First-principles data

Formula & Space group & Theory & Result \\
\hline
SrSi4O9 & P-6c2 & r2SCAN & conventional cell volume 333.2 Å³; number of formula units Z 2 \\
Cu2SnTeSe2 & Imm2 & r2SCAN & unit cell volume 299.5 Å³; number of atoms in the cell 12 \\
Ti3WCu2 & P4/mmm & r2SCAN & volume of the conventional unit cell (Z = 1) 89.88 Å³ \\
NaBaSF & P4/nmm & r2SCAN & cell volume V 180.5 Å³; number of atoms in the cell 8 \\
Hf4TiV & Amm2 & PET-OMat-S (machine-learned potential) & conventional cell volume 242.1 Å³; number of formula units Z 2 \\
β-tin germanium & I41/amd & GFN1-xTB (tight binding) & cell volume V (4 atoms) 76.87 Å³; volume per atom 19.22 Å³ \\
NiPt2Zn & P4/mmm & r2SCAN & unit cell volume (4 atoms) 54.52 Å³; volume per atom 13.63 Å³ \\
rock-salt ZrN & Fm-3m & PW91 & unit cell volume (Z = 4) 97.25 Å³; volume per atom 12.16 Å³ \\
Hf3TaCN3 & Pm-3m & OFR2 & unit cell volume (Z = 1) 91.11 Å³ \\
Ga4AlBN6 & R3 & MACE-MPA-0 (machine-learned potential) & conventional cell volume (hexagonal axes) 372.5 Å³; number of atoms in the cell 36 \\
rock salt zinc(II) sulfide & Fm-3m & WC & unit cell volume (8 atoms) 126.7 Å³ \\
PbGe7SeTe7 & Cm & PET-OMat-S (machine-learned potential) & cell volume V 928.5 Å³; number of atoms in the cell 32; volume per atom 29.02 Å³ \\
LaScPd2 & P4/mmm & r2SCAN+SOC & unit-cell volume 83.96 Å³; number of atoms in the cell 4 \\
InAl2N3 & P3m1 & PET-OMat-S (machine-learned potential) & volume of the unit cell 74.10 Å³; number of atoms in the cell 6 \\
Pt2Ru2GeSi3 & Pm & PBE & unit cell volume 118.0 Å³; number of atoms in the cell 8 \\
HgCd3STe3 & R3m & PET-OMat-S (machine-learned potential) & unit-cell volume (hexagonal axes) 811.3 Å³; number of atoms in the cell 24; volume per atom 33.80 Å³ \\